Simulation summary

Compound & Space group & Case & Functional & Remark & Result \\
\hline
ZrSe3 monolayer contacted by HfN(100) & - & - & r²SCAN+rVV10 & the sheet didn't stay whole & unrelaxed work of separation W_sep 2.531 J m⁻²; interlayer spacing at the contact 2.74 angstrom; WF of the contact 2.330 eV; vacuum level shift on adding the 2D layer 2.869 eV \\
Ca6MgGa & I4/mmm, No. 139 & - & DFT (r2SCAN) & - & bulk modulus B0 23 GPa \\
PtCd & P4/nmm, No. 129 & - & DFT-PBEsol & - & DOS within ~0.2 eV of EF 0.473 states/eV per atom; polarization-averaged intraband plasma energy 6.209 eV; bare in-plane plasma frequency ωp,ab 6.554 eV; ħω_p,c 5.453 eV; ρ0λ averaged over transport directions 9.791 10⁻¹⁶ Ω m²; basal-plane ρλ 8.378 10⁻¹⁶ Ω m² \\
Pb3SnTe4 & Pm-3m, No. 221 & Sn 3d5/2 core level & hybrid DFT (HSE06) & - & core-level binding energy referenced to the VBM 483.38 eV \\
Ir3CuAl4 & I4/mmm, No. 139 & I4/mmm order with 50% unlike pairs & WC & - & DOS within ~0.4 eV of EF 0.260 states/eV per atom \\
Mg2PtGe & P2_1/m, No. 11 & - & DFT (r2SCAN) & - & bulk modulus B0 80 GPa \\
Co2Ni2Pt & C2/m, No. 12 & - & DFT (r2SCAN) & - & ε1 at 633 nm -11; imaginary relative permittivity (2nk) at 633 nm 26 \\
Ni2Pt2SnSi & P4mm, No. 99 & - & DFT (r2SCAN) & - & interband imaginary permittivity ε″ at 0.5 eV 45; interband imaginary permittivity ε″ at 0.75 eV 37; interband imaginary permittivity ε″ at 1 eV 37; interband imaginary permittivity ε″ at 1.25 eV 33; interband imaginary permittivity ε″ at 1.5 eV 32; interband imaginary permittivity ε″ at 2 eV 20 \\
Li3AlF6 & Pna21 & Be on Al's site & r²SCAN with HSE06 band edges & further charges may be stable & zero-phonon line for electron capture in charge state 0 6.72 eV; Franck–Condon shift for electron capture at charge 0 2.26 eV; mean phonon energy ħω for electron capture at q = 0 55 meV; lower limit of the Huang-Rhys parameter for electron capture at q = 0 40.7; classical energy barrier to non-radiative electron capture by the defect in charge state 0 2.20 eV; PL peak position for radiative electron capture by the 0 charge state 4.46 eV \\
ScPd3Ga2 & P6_3/mmc, No. 194 & - & DFT (r2SCAN) & metallic, and in good metals electrons carry most of the heat & Pugh ratio (K/G) 2.61; compressional wave velocity 4.90 km/s; vt 2.47 km/s; average sound speed v_avg 2.77 km/s; Debye temperature 328 K; κ_min 0.87 W/m-K \\
Na2NpSbSe4 & P2/m & - & r²SCAN+rVV10 shifted to the HSE06 gap & - & calculated absorption edge offset above Eg 0.53 eV; direct-transition absorption coefficient α(589 nm) 1.4 per μm; ideal solar cell efficiency for a 0.5 μm thick absorber with direct absorption only 19.0 % \\
HfCo4Al8 & I4/mmm, No. 139 & - & DFT (r2SCAN) & - & Vzz(Hf) 7.96 ×10²¹ V/m²; EFG asymmetry (Hf) 0.00; unsigned quadrupole coupling constant (QCC) of Hf 649 MHz; highest Hf NQR frequency 139 MHz; Vzz(Co) -2.59 ×10²¹ V/m²; EFG asymmetry (Co) 0.89 \\
MgPd3In3 & R-3m, No. 166 & - & DFT (r2SCAN) & - & reflectance (λ = 450 nm) 48 %; reflectance (λ = 550 nm) 53 %; reflectance (λ = 633 nm) 62 %; reflectance (λ = 650 nm) 67 % \\
Sr2RhTaO6 & I4/m & Ti on Ta's site, in the growth that favours it most & r²SCAN with HSE06 band edges & further charges may be stable & formation energy in the 0 charge state with the Fermi level at the valence band maximum 0.58 eV; formation energy in the -1 charge state with the Fermi level at the valence band maximum 1.02 eV \\
OsAl3 & P6_3/mmc, No. 194 & (0001) slab & DFT (r2SCAN) & - & surface energy σ 1.48 J m⁻² \\
Cu2GaAlSe2S2 & C2, No. 5 & - & DFT (r2SCAN) & - & clamped-ion permittivity ε∞ computed with the r2SCAN functional 7.32 \\
silver bismuth tungstate (AgBiW2O8) & I-4, No. 82 & at 300 K & DFT (r2SCAN) & - & κL 1.1 W/m-K; kL (no isotope scattering) 1.1 W/m-K; lattice thermal conductivity κL for 100 nm grains 1.0 W/m-K; lattice heat diffusivity 0.45 mm²/s; heat capacity at constant volume (Cv) 2.40 MJ/(m³ K); heat-capacity-weighted anharmonic phonon linewidth as a percentage of frequency 7.4 \\
Ba2NbMoO6 & Fm-3m, No. 225 & - & r²SCAN+U & - & electron effective mass 0.69 mₑ \\
CsRbWF6 & P3m1, No. 156 & - & PET-MAD-S 1.6 (machine-learned potential) & - & average volume per atom 17.8 A^3/atom \\
CuGaTe2(103) covered by Ti2AlC(0001) & - & - & r²SCAN+rVV10 & this method failed a lab check: work of separation & interface separation energy 2.99 J m⁻² \\
NaAlBiSb3 & Pnma & - & r²SCAN+rVV10 & - & average volume per atom 30.9 A^3/atom \\
CaMg5Cu2 & Immm & (010) surface, 12.3 Å film & DFT-PBEsol & - & electron work function 3.40 eV \\
Ti2Ag & I4/mmm, No. 139 & -1% uniaxial strain along [001] & DFT (r2SCAN) & - & average volume per atom 17.1 A^3/atom \\
La2RuGa2 & C2/m & - & DFT (r2SCAN) & - & bulk modulus B0 67 GPa \\
platinum(IV) bromide (PtBr4) & P2/c, No. 13 & - & hybrid DFT (HSE06) & - & calculated bandgap energy 1.81 eV \\
Li2CoSn5 & I-42d & - & DFT (r2SCAN) & - & maximum atomic magnetic moment μ_max 1.39 μB; μ0M 0.00 T; absolute spin polarisation at the Fermi level 0.00 %; E(lowest non-FM order) − E(FM) -8 meV per magnetic atom \\
PdCu6Zn & P-6m2, No. 187 & - & DFT (r2SCAN) & - & maximum ρλ over the transport axes 10.7 ×10⁻¹⁶ Ω m² \\
Y2Ag2Te3Se & Cm & - & r²SCAN with spin–orbit coupling & The undoped crystal's own electrons and holes change the coefficient by 10 μV/K or more up to 10¹⁸ per cm³ at 900 K, and the second set's often at heavier doping and lower temperature too. Those values hang on the gap, and on giving electrons and holes the same relaxation time. r2SCAN usually makes a gap too narrow. HSE06 gives these bands a gap of 1.23 eV & intrinsic carrier density at 600 K 6.1e+15 cm⁻³; intrinsic carrier density at 900 K 2.3e+17 cm⁻³ \\
InAl2Ga2Sb5 & Cc, No. 9 & - & DFT-PBEsol & - & electron effective mass 0.03 mₑ \\
CoNi2Bi2S2 & C2/m, No. 12 & - & DFT (r2SCAN) & - & average volume per atom 18.3 A^3/atom \\
pyrochlore gadolinium ruthenate & - & neutral oxygen vacancy defect (VO), O-rich & DFT (r2SCAN) & - & ΔEf 4.13 eV \\
amorphous (Al2O3)0.242(BaO)0.311(ZrO2)0.248(SiO2)0.199 & - & - & r²SCAN+rVV10 & a learned potential made the glass; this method failed its lab check; its conductivities tend to be low & κAF(300 K) 0.672 W/m-K; Dth at 300 K 0.335 mm²/s \\